BaGaSbO₅ (C2/c, no. 15) was studied in r²SCAN, where its electron Fröhlich parameter αe equals 1.80, its stabilisation energy of the electron polaron equals 100 meV, its electron polaron effective mass equals 0.48 m0, its hole Fröhlich parameter αh equals 5.46, its binding energy of the hole polaron equals 329 meV and its average LO phonon energy equals 54 meV.
Within r²SCAN, La3WO6(BO3) (P63) is found to have an electron Fröhlich parameter αe of 6.25 and an average LO phonon energy of 59 meV.
Ga₂Al₄O₉ (P3̄c1, no. 165) was studied in r²SCAN, where its electron Fröhlich parameter αe equals 1.56, its stabilisation energy of the electron polaron equals 151 meV, its electron polaron effective mass equals 0.51 m0, its hole Fröhlich parameter αh equals 4.80, its binding energy of the hole polaron equals 491 meV and its average LO phonon energy equals 95 meV.
Within r²SCAN, CaZnOS (Cmc2₁, no. 36) is found to have an electron Fröhlich parameter αe of 1.18, a stabilisation energy of the electron polaron of 62 meV, an electron polaron effective mass of 0.38 m0, a hole Fröhlich parameter αh of 1.90, a binding energy of the hole polaron of 101 meV and a polaronic hole mass of 1.0 m0.
Within r²SCAN, BaSr(SeO3)2 (R-3) is found to have an electron Fröhlich parameter αe of 7.90, a hole Fröhlich parameter αh of 8.59 and an average LO phonon energy of 33 meV.
SrLa₂O₄ (Pnma, no. 62) was studied in r²SCAN, where its electron Fröhlich parameter αe equals 3.57, its stabilisation energy of the electron polaron equals 214 meV, its electron polaron effective mass equals 2.7 m0 and its average LO phonon energy equals 57 meV.
Within r²SCAN, CaLaO(BO₃) (Pnma, no. 62) is found to have an electron Fröhlich parameter αe of 2.88, a stabilisation energy of the electron polaron of 177 meV, an electron polaron effective mass of 1.2 m0, a hole Fröhlich parameter αh of 5.08, a binding energy of the hole polaron of 316 meV and an average LO phonon energy of 58 meV.
DyAl₃(BO₃)₄ (R32, no. 155) was studied in r²SCAN, where its electron Fröhlich parameter αe equals 5.89 and its average LO phonon energy equals 69 meV.
Within r²SCAN, BaSn(OH)₆ (P2₁/c, no. 14) is found to have an electron Fröhlich parameter αe of 3.17, a stabilisation energy of the electron polaron of 145 meV, an electron polaron effective mass of 0.91 m0 and an average LO phonon energy of 44 meV.
Within r²SCAN, YSeF (Cmcm, no. 63) is found to have an electron Fröhlich parameter αe of 5.36, a stabilisation energy of the electron polaron of 217 meV, a hole Fröhlich parameter αh of 2.45, a binding energy of the hole polaron of 96 meV, a polaronic hole mass of 1.4 m0 and an average LO phonon energy of 37 meV.
SrBi₂Ta₂O₉ (Cmc2₁, no. 36) was studied in r2SCAN+rVV10 and r2SCAN, where its electron Fröhlich parameter αe equals 3.31, its stabilisation energy of the electron polaron equals 229 meV and its average LO phonon energy equals 66 meV.
Within r²SCAN, CuAsO₂ (C2, no. 5) is found to have an electron Fröhlich parameter αe of 2.03, a stabilisation energy of the electron polaron of 128 meV, an electron polaron effective mass of 2.9 m0, a hole Fröhlich parameter αh of 1.74, a binding energy of the hole polaron of 111 meV and a polaronic hole mass of 2.0 m0.
Sr₂ScGaS₅ (Cmc2₁, no. 36) was studied in r²SCAN, where its electron Fröhlich parameter αe equals 1.98, its stabilisation energy of the electron polaron equals 68 meV, its electron polaron effective mass equals 0.97 m0, its hole Fröhlich parameter αh equals 2.56 and its binding energy of the hole polaron equals 90 meV.
Within r²SCAN, Ba₆ZrO₈ (Fm3̄m, no. 225) is found to have an electron Fröhlich parameter αe of 3.08, a stabilisation energy of the electron polaron of 173 meV, an electron polaron effective mass of 1.3 m0 and an average LO phonon energy of 54 meV.
hexagonal HgO was studied in r2SCAN+rVV10 and r2SCAN, where its electron Fröhlich parameter αe equals 2.71, its stabilisation energy of the electron polaron equals 102 meV, its hole Fröhlich parameter αh equals 2.21, its binding energy of the hole polaron equals 83 meV, its polaronic hole mass equals 2.5 m0 and its average LO phonon energy equals 36 meV.
Within r²SCAN, chalcopyrite CuAlSe2 (I-42d) is found to have an electron Fröhlich parameter αe of 0.223, a stabilisation energy of the electron polaron of 9.2 meV, an electron polaron effective mass of 0.16 m0, a hole Fröhlich parameter αh of 0.490, a binding energy of the hole polaron of 20 meV and an average LO phonon energy of 41 meV.